DFT results

Task: estimate the HSE06 + spin-orbit coupling result for n-type conduction in Bi<sub>2</sub>In<sub>2</sub>Se<sub>5</sub> (P-3m1, #164).
Answer: thermopower at 600 K for a doping level of 1e+18 cm⁻³ 13 μV/K, thermopower at 600 K for a doping level of 1e+19 cm⁻³ 13 μV/K, thermopower at 600 K for a doping level of 1e+20 cm⁻³ 9 μV/K and thermopower at 600 K for a doping level of 1e+21 cm⁻³ -31 μV/K

Task: estimate the HSE06 + spin-orbit coupling result for holes in Sn2O3 (R-3).
Answer: thermopower at 600 K for a doping level of 1e+18 cm⁻³ 532 μV/K, thermopower at 600 K for a doping level of 1e+19 cm⁻³ 335 μV/K, thermopower at 600 K for a doping level of 1e+20 cm⁻³ 156 μV/K and thermopower at 600 K for a doping level of 1e+21 cm⁻³ 65 μV/K